DFT (r2SCAN) run on Sr4Cl7F (space group P-43m, #215) (remark: doubtful: it includes the strain energy of another functional's geometry) finished: mixing enthalpy with respect to Fm-3m SrF2 and Fm-3m SrCl2 = 65.70 meV/atom